Simulation summary

We ran r2SCAN on the neutral Sc vacancy in orthorhombic Sc3Co2Ge3 (space group #63) (site 4c at 0 0.14 0.25, Sc-rich) and found that its unrelaxed formation energy is 3.37 eV and its change of net moment is 0.7 μB.
When a neutral Nb vacancy in NbS3-HP (space group P21/m) (site 2e at 0.34 0.25 0.04, Nb-rich) is calculated with r2SCAN+rVV10, the unrelaxed formation energy is 6.11 eV and the change of net moment is 0.1 μB.
When a neutral Ca vacancy in Ca3In2As4 (space group Pnnm) (site 4g at 0.28 0.2 0, Ca-rich) is calculated with r2SCAN+rVV10, the unrelaxed formation energy is 4.38 eV and the change of net moment is 0.0 μB.
We ran r2SCAN on the neutral O vacancy in monoclinic Sr2InTaO6 (space group #12) (site 8j at 0.04 0.26 0.3, O-rich) and found that its unrelaxed formation energy is 6.22 eV and its change of net moment is 0.0 μB.
We ran r2SCAN+rVV10 on a neutral Mo vacancy in Mo2Se3S (space group P-6m2) (site 1b at 0 0 0.5, Mo-rich) and found that its unrelaxed formation energy is 6.17 eV.
When the neutral Ge vacancy in cubic SrPtGe (space group #198) (Ge-rich) is calculated with r2SCAN, the unrelaxed formation energy is 3.34 eV and the change of net moment is 0.0 μB.
When a neutral Ir vacancy in Ir3Si5 (space group P21/c) (site 4e at 0.05 0.25 0.26, Ir-rich) is calculated with r2SCAN, the unrelaxed formation energy is 5.20 eV.
We ran r2SCAN+U on the neutral Y vacancy in tetragonal BaYMn2O5 (space group #129) (Y-rich) and found that its unrelaxed formation energy is 11.12 eV and its change of net moment is 0.0 μB.
When a neutral Y vacancy in Y(SeO4)F (space group C2/m) (Y-rich) is calculated with r2SCAN, the unrelaxed formation energy is 19.08 eV and the change of net moment is 1 μB.
We ran r2SCAN on the neutral Nb vacancy in orthorhombic CuNb2O6 (space group #60) (Nb-rich) and found that its unrelaxed formation energy is 17.94 eV.
We ran r2SCAN on the neutral Zr vacancy in cubic ZrRu3C (space group #221) (Zr-rich) and found that its unrelaxed formation energy is 5.48 eV and its change of net moment is 0.0 μB.
We ran r2SCAN on the neutral O vacancy in monoclinic YBiO4 (space group #13) (site 4g at 0.24 0.06 0.57, O-rich) and found that its unrelaxed formation energy is 2.40 eV and its change of net moment is 0.0 μB.
We ran r2SCAN on the neutral Co vacancy in tetragonal ErCo2Si2 (space group #139) (Co-rich) and found that its unrelaxed formation energy is 2.08 eV and its change of net moment without 4f moments is 0.0 μB.
When a neutral O vacancy in TiSn2O4 (space group P42/mbc) (site 8g at 0.34 0.84 0.25, O-rich) is calculated with r2SCAN, the unrelaxed formation energy is 4.83 eV and the change of net moment is 0.0 μB.
We ran r2SCAN on the neutral O vacancy in 6H-Ba4Ta2O9 (space group #176) (site 6h at 0.47 0.05 0.25, O-rich) and found that its unrelaxed formation energy is 6.30 eV and its change of net moment is 0.0 μB.
When the neutral O vacancy in alpha-HfMo2O8 (site 12i at 0.05 0.36 0.8, O-rich) is calculated with r2SCAN+rVV10, the unrelaxed formation energy is 5.08 eV and the change of net moment is 0.0 μB.
We ran r2SCAN on the neutral O vacancy in triclinic La3TaO7 (space group #2) (site 2i at 0.06 0.98 0.25, O-rich) and found that its unrelaxed formation energy is 6.75 eV and its change of net moment is 0.0 μB.
When the neutral Pd vacancy in tetragonal PdSe (space group #84) (site 2e at 0 0 0.25, Pd-rich) is calculated with r2SCAN, the unrelaxed formation energy is 2.06 eV and the change of net moment is 0.0 μB.
When a neutral P vacancy in BeCdSn2P4 (space group I-4) (P-rich) is calculated with r2SCAN, the unrelaxed formation energy is 2.52 eV and the change of net moment is 1 μB.
We ran r2SCAN on a neutral Pt vacancy in NiAs-type PtSb (space group P63/mmc) (Pt-rich) and found that its unrelaxed formation energy is 0.93 eV and its change of net moment is 0.0 μB.
When a neutral Ca vacancy in Ca3La3(BO3)5 (space group P63mc) (Ca-rich) is calculated with r2SCAN, the unrelaxed formation energy is 11.02 eV.
When the neutral In vacancy in tetragonal AgInSe2 (In-rich) is calculated with r2SCAN+rVV10, the unrelaxed formation energy is 4.60 eV.
We ran r2SCAN on the neutral Nb vacancy in ilmenite-type LiNbO3 (Nb-rich) and found that its unrelaxed formation energy is 18.37 eV and its change of net moment is 1 μB.
We ran r2SCAN on a neutral Pt vacancy in GdPtP (space group P-6m2) (Pt-rich) and found that its unrelaxed formation energy is 1.92 eV and its change of net moment is -0.1 μB.
When the neutral Te vacancy in trigonal BiTe (space group #164) (site 2d at 1/3 2/3 0.06, Te-rich) is calculated with r2SCAN+rVV10, the unrelaxed formation energy is 1.92 eV and the change of net moment is 0.0 μB.
We ran r2SCAN on the neutral O vacancy in orthorhombic Cu2In2O5 (space group #33) (site 4a at 0.12 0.19 0.55, O-rich) and found that its unrelaxed formation energy is 3.50 eV.
We ran r2SCAN on a neutral Si vacancy in ZrCo2Si2 (space group I4/mmm) (Si-rich) and found that its unrelaxed formation energy is 4.07 eV and its change of net moment is 0.0 μB.
When the neutral Ge vacancy in zinc-blende Sn0.5Ge0.5 (Ge-rich) is calculated with r2SCAN, the unrelaxed formation energy is 2.16 eV.
When a neutral Pd vacancy in hexagonal Pd2Ge (space group P-62m) (site 3f at 0.39 0 0, Pd-rich) is calculated with r2SCAN, the unrelaxed formation energy is 1.28 eV and the change of net moment is 0.0 μB.
When a neutral Sb vacancy in Ga3AlSb4 (space group P-43m) (Sb-rich) is calculated with r2SCAN+rVV10, the unrelaxed formation energy is 3.98 eV.
We ran r2SCAN on a neutral Ni vacancy in Tm2Ni12P7 (space group P-6) (site 3k at 0.54 0.12 0.5, Ni-rich) and found that its unrelaxed formation energy is 0.64 eV and its change of net moment without 4f moments is 0.0 μB.
When the neutral In vacancy in L21 Pd2TiIn (In-rich) is calculated with r2SCAN, the unrelaxed formation energy is 2.67 eV and the change of net moment is 0.0 μB.